Calculated properties

[r2SCANh] CaBe15Se8S8 [Fmm2]: cell volume V (Z = 4) = 2120 Å³, volume per atom = 16.56 Å³
[r2SCAN+rVV10] Co2NbMoS6 [C2/m]: cell volume = 652.0 Å³, number of formula units Z = 4
[GGA-PBEsol] Y2MgSn [Fm-3m]: conventional cell volume = 403.7 Å³, number of atoms in the cell = 16
[r²SCAN] NiSbO4 [I41md]: unit cell volume = 252.0 Å³, number of formula units Z = 4, volume per atom = 10.50 Å³
[r²SCAN] CaAg2O4 [I4_1/a]: conventional cell volume (28 atoms) = 355.9 Å³
[PET-OMAD-S (machine-learned potential)] Hf3P2S3 [P-62m]: volume of the conventional unit cell = 149.9 Å³, number of formula units Z = 1
[r²SCAN] Zr2Pt2In [P4/mbm]: volume of the conventional unit cell (10 atoms) = 195.1 Å³
[HSE12s] NbMoSi2 [P3m1]: volume of the unit cell (Z = 2) = 121.6 Å³
[GGA-PBEsol] Sr2SO [P4/mmm]: cell volume = 89.19 Å³, number of atoms in the cell = 4
[PBEsol+D3(BJ)] AlGaPSb [Pmc21]: unit-cell volume = 189.5 Å³, number of formula units Z = 2, volume per atom = 23.69 Å³
[r²SCAN] Sc3Mg10N2 [R-3m]: volume of the unit cell (hexagonal axes, 45 atoms) = 891.0 Å³
[GGA-PBEsol] Mn [Im-3m]: cell volume = 20.92 Å³, number of atoms in the cell = 2
[SG4] Mg2PtAuGa [C2/c]: conventional cell volume (Z = 4) = 357.8 Å³
[GGA-PBEsol] Zr2Ti2PbSb [I4mm]: unit-cell volume = 245.9 Å³, number of atoms in the cell = 12
[r2SCAN+rVV10] K2Sr3Ti4O11F2 [I4/mmm]: unit cell volume (Z = 2) = 554.0 Å³
[GGA-PBEsol] CuSn2As3 [Cc]: volume of the unit cell (24 atoms) = 606.3 Å³
[r²SCAN] Pd3CuZn4 [P4/mmm]: unit cell volume (Z = 1) = 108.5 Å³, volume per atom = 13.56 Å³
[r²SCAN] Sr2Pm4H2O7 [C2/m]: cell volume V (30 atoms) = 473.1 Å³, volume per atom = 15.77 Å³
[r²SCAN] Y2NbVO8 [I-4m2]: unit-cell volume = 335.0 Å³, number of atoms in the cell = 24
[r2SCAN+U] Cu2CoO4 [Fd-3m]: volume of the unit cell (Z = 8) = 562.2 Å³, volume per atom = 10.04 Å³
[GGA-PBEsol] PtGeTe [P2_13]: unit cell volume (12 atoms) = 243.8 Å³, volume per atom = 20.32 Å³
[r²SCAN] Ti4Rh3 [R-3]: volume of the conventional unit cell (hexagonal axes) = 622.4 Å³, number of atoms in the cell = 42
[HSE06+D3] YNbOTe2 [R-3m]: volume of the unit cell (hexagonal axes, Z = 6) = 621.6 Å³
[rev-vdW-DF2] MoN [C2/m]: cell volume (8 atoms) = 92.84 Å³
[HSEsol] LiIn3P2Te2 [P-4m2]: volume of the unit cell = 225.0 Å³, number of formula units Z = 1
[PET-OMat-S (machine-learned potential)] Co2ZrTi2Ge4 [C2/m]: unit cell volume = 276.2 Å³, number of atoms in the cell = 18
[GGA-PBEsol] Ca4Nb4Sn3Ge [Amm2]: conventional cell volume = 559.8 Å³, number of atoms in the cell = 24
[LDA] AlB5N4P2 [P3m1]: unit cell volume (12 atoms) = 124.8 Å³, volume per atom = 10.40 Å³
[r2SCAN+rVV10] Ta2WMoP4 [Pmm2]: unit cell volume = 120.2 Å³, number of formula units Z = 1
[r²SCAN] CaMg2Rh [Pnma]: unit cell volume (16 atoms) = 348.6 Å³, volume per atom = 21.79 Å³
[r²SCAN] BaLa2PtO5 [P4/mbm]: unit cell volume = 283.7 Å³, number of atoms in the cell = 18, volume per atom = 15.76 Å³
[r²SCAN] K3NaTeSeO8 [P3m1]: conventional cell volume = 232.4 Å³, number of formula units Z = 1